According to DFT (r2SCAN), H6RhY (#166) has a r2SCAN gap without the coupling of 1.46 eV. At the DFT (r2SCAN) level, HfGeS3 (Pnma) shows a r2SCAN gap without the coupling of 1.28 eV. At the DFT (r2SCAN) level, AsClK6O5 (#216) shows a r2SCAN gap without the coupling of 2.14 eV. According to DFT (r2SCAN), C4H5FO2 (#14) has a r2SCAN gap without the coupling of 3.80 eV. According to DFT (r2SCAN), Ba4Lu6O13 (#45) has a r2SCAN gap without the coupling of 2.56 eV. At the DFT (r2SCAN) level, ClCsHI (#6) shows a r2SCAN gap without the coupling of 4.52 eV. At the DFT (r2SCAN) level, Au3Cs2O2Rb5 (#139) shows a r2SCAN gap without the coupling of 0.58 eV. At the DFT (r2SCAN) level, C15H11AsOS2 (#9) shows a r2SCAN gap without the coupling of 2.65 eV. According to DFT (r2SCAN), N8Na4NiU3 (#12) has a r2SCAN gap without the coupling of 0.59 eV. At the DFT (r2SCAN) level, GeSe5Sr4 (#79) shows a r2SCAN gap without the coupling of 2.69 eV. At the DFT (r2SCAN) level, C4H5LiO2 (#15) shows a r2SCAN gap without the coupling of 4.06 eV. At the DFT (r2SCAN) level, Cl5K4Tl (#87) shows a r2SCAN gap without the coupling of 4.50 eV.